| Crystal | Symmetry | Method | Bulk modulus from auxiliary-field quantum Monte Carlo [GPa] | Equilibrium volume V$_0$ from auxiliary-field QMC [Å³/atom] |
|---|---|---|---|---|
| Cs$_2$AgAlF$_6$ | Fm-3m | AFQMC on the volume (with the RPA's size correction and r2SCAN's curve) | 54 | 16.32 |